orthorhombic Cs₂P₃(111) covered by SnSe(100) [Pnma], coincidence cell 2 by r²SCAN+rVV10 → work of separation 0.371 J m⁻², d_min (film–substrate) 2.99 Å, interfacial dipole shift 1.15 eV
orthorhombic W₂C(010) covered by hexagonal LaCu₂(101̄0) by r²SCAN+rVV10 → work of separation 4.34 J m⁻², d_min (film–substrate) 1.94 Å, work function difference (LaCu₂ minus W₂C) -0.52 eV
rock-salt NdTe(100) covered by hexagonal ZrNi₃(0001) by r²SCAN+rVV10 → work of separation 2.16 J m⁻², d_min (film–substrate) 2.60 Å, work function difference (ZrNi₃ minus NdTe) 1.63 eV
Fm-3m Pt(110) on Pm-3m TlCl(110), fit 2 by r²SCAN+rVV10 (remark: this method failed a lab check: work of separation) → work of separation 1.47 J m⁻²
monoclinic As₂Te₃(201) covered by trigonal Te(101̄0) by r²SCAN+rVV10 → work of separation 0.251 J m⁻², d_min (film–substrate) 3.45 Å, interfacial dipole shift 0.0651 eV
orthorhombic NiSi(001) covered by cubic TbHg(100) by r²SCAN+rVV10 → work of separation 3.51 J m⁻², d_min (film–substrate) 2.68 Å, work function difference (TbHg minus NiSi) -1.48 eV
tetragonal ZnF₂(101) covered by monoclinic Nb₂O₅(100) by r²SCAN+rVV10 → work of separation 2.06 J m⁻², d_min (film–substrate) 2.00 Å, interfacial dipole shift 0.0858 eV
antiperovskite K₃AuO(110) covered by cubic CdS(110) by r²SCAN+rVV10 → work of separation 0.57 J m⁻², d_min (film–substrate) 2.08 Å, interfacial dipole shift 2.91 eV
cubic InSb(100) covered by cubic PbS(100) by r²SCAN+rVV10 → work of separation 0.502 J m⁻², d_min (film–substrate) 2.66 Å
hexagonal Ru(101̄1) covered by hexagonal SrPd₅(0001), coincidence cell 4 by r²SCAN+rVV10 → work of separation 4.29 J m⁻², d_min (film–substrate) 2.56 Å, work function difference (SrPd₅ minus Ru) 0.00755 eV
tetragonal NbTe₄(111) covered by tetragonal FePt(101) by r²SCAN+rVV10 → work of separation 1.61 J m⁻², d_min (film–substrate) 2.52 Å, work function difference (FePt minus NbTe₄) 0.353 eV
hexagonal K₃Sb(0001) covered by hexagonal C(0001) by r²SCAN+rVV10 (remark: this method failed a lab check: work of separation) → work of separation 0.293 J m⁻²
hexagonal MoSe₂(0001) covered by rhombohedral KLaS₂(101̄4), coincidence cell 2 by r²SCAN+rVV10 → work of separation 0.351 J m⁻², d_min (film–substrate) 3.41 Å, interfacial dipole shift -0.215 eV
fluorite CaF₂(110) covered by cubic LaPt₂(110) by r²SCAN+rVV10 (remark: this method failed a lab check: work of separation) → work of separation 0.938 J m⁻²
cubic CoO(100) covered by cubic SrZrO₃(100) by r²SCAN+rVV10 → work of separation 2.27 J m⁻², d_min (film–substrate) 2.08 Å, interfacial dipole shift -0.75 eV
P63/mmc La(0001) on R-3m NaHF2(01-12) by r²SCAN+rVV10 (remark: this method failed a lab check: work of separation) → work of separation 0.39 J m⁻²